DFT results

compound & space group & method & result \\
\hline
monoclinic Tl$_3$CeU$_2$Se$_6$ & C2/m & r²SCAN+rVV10 & nearest neighbours (U–Se) 2.94 Å; nearest neighbours (Ce–Se) 2.98 Å; nearest neighbours (Tl–Se) 3.30 Å \\
orthorhombic NaI·H$_2$O & Pmma & r²SCAN+rVV10 & nearest neighbours (O–H) 0.98 Å; nearest neighbours (Na–O) 2.35 Å; nearest neighbours (H–I) 2.61 Å \\
orthorhombic Hf$_3$C$_2$N & Immm & r2SCAN & nearest neighbours (Hf–C) 2.29 Å; nearest neighbours (Hf–N) 2.30 Å \\
monoclinic SrMg$_3$Zn$_2$ & C2/m & r2SCAN & nearest neighbours (Zn–Zn) 2.44 Å; nearest neighbours (Mg–Zn) 2.75 Å; nearest neighbours (Sr–Zn) 3.43 Å \\
tetragonal Pd$_5$InSi & P4/mmm & r2SCAN & nearest neighbours (Pd–Si) 2.44 Å; nearest neighbours (Pd–In) 2.81 Å \\
monoclinic RbTa(PO$_4$)$_2$ & C2/m & r2SCAN & nearest neighbours (P–O) 1.48 Å; nearest neighbours (Ta–O) 1.94 Å; nearest neighbours (Rb–O) 3.02 Å \\
monoclinic K$_2$NpBr$_4$Cl$_2$ & C2/m & r²SCAN+rVV10 & nearest neighbours (Np–Cl) 2.59 Å; nearest neighbours (Np–Br) 2.76 Å; nearest neighbours (K–Cl) 3.12 Å \\
orthorhombic ordered Sr$_{0.5}$Ca$_{0.5}$Pd$_5$ & Pmmm & r2SCAN & nearest neighbours (Pd–Pd) 2.66 Å; nearest neighbours (Ca–Pd) 3.04 Å; nearest neighbours (Sr–Pd) 3.12 Å \\